First-principles data

F-43m GaP(100) on P212121 As2O5(100)
functional: r2SCAN+rVV10
work of separation per unit area: 1.64 J/m²
shortest nearest-neighbour distance across the interface: 1.88 Å
interface dipole Δ: -0.70 eV

α2-Ti3Al(0001)/rhombohedral Sb(0001) interface
functional: r2SCAN+rVV10
work of separation per unit area: 1.85 J/m²
shortest nearest-neighbour distance across the interface: 2.67 Å
work function of Ti3Al minus that of Sb: 0.10 eV

Sb(0001) on TaN-terminated ε-Fe2N-structured Ta2N(11−21)
functional: r2SCAN+rVV10
interface separation energy: 1.56 J/m²
wetting angle: 0 deg
interfacial distance: 2.24 Å

P-3m1 HfTe2(0001) on Im-3m Mo(111)
functional: r2SCAN+rVV10
work of separation per unit area: 1.51 J/m²
shortest nearest-neighbour distance across the interface: 2.60 Å
work function of HfTe2 minus that of Mo: 0.785 eV

orthorhombic ScSi(010)/hexagonal WC(10-11) interface
functional: r2SCAN+rVV10
work of separation per unit area: 3.06 J/m²
shortest nearest-neighbour distance across the interface: 1.97 Å
work function of ScSi minus that of WC: -1.54 eV

chalcopyrite AgGaTe2(101)/monoclinic V2O5(001) interface
functional: r2SCAN+rVV10
work of separation per unit area: 0.31 J/m²
shortest nearest-neighbour distance across the interface: 1.94 Å
interface dipole Δ: -1.97 eV

monoclinic Ga2O3(100)/tetragonal InGaAs2(001) [zincblende (100)] interface
functional: r2SCAN+rVV10
work of separation per unit area: 0.58 J/m²
shortest nearest-neighbour distance across the interface: 2.05 Å
interface dipole Δ: -0.25 eV

I4/mcm Ta2Si(101) on P-3m1 Sm2O2Se(01-11)
functional: r2SCAN+rVV10
remark: this method failed a lab check: work of separation
work of separation per unit area: 1.56 J/m²